First-principles data

Be2(BH4)F3 [P-1] / r²SCAN+rVV10 / energy cost of exfoliation per unit area (ΔE_exf) 9.7 meV/Å^2
white tin (tin), under biaxial strain of +1.6% in the (001) plane / WC / ab-plane ρ × λ 7.863 10⁻¹⁶ Ω m² / c-axis resistivity scaling figure of merit (ρ_0λ) 9.349 10⁻¹⁶ Ω m² / average of the two in-plane principal stresses (tension taken as positive) 1.291 GPa
cubic PaLaRa2O6 [Fm-3m, No. 225] / r²SCAN, harmonic / r2SCAN-calculated lowest optical vibrational frequency at Γ (minus sign for imaginary modes) -144 1/cm / max. phonon frequency at q = 0 (r2SCAN, without NAC) 756 1/cm / minimum r2SCAN phonon frequency at cell-doubling zone-boundary points (negative if imaginary) -132 1/cm / largest-magnitude imaginary frequency in the r2SCAN phonon spectrum (shown as negative, 0 if none) -144 1/cm / highest phonon frequency calculated with r2SCAN 756 1/cm / r2SCAN octahedral tilt mode frequency (negative if imaginary) -144 1/cm
hexagonal BaAuAs [P-6m2, No. 187] / PBEsol (remark: without LO-TO splitting) / highest phonon wavenumber at q = 0 (without LO–TO splitting) 154 1/cm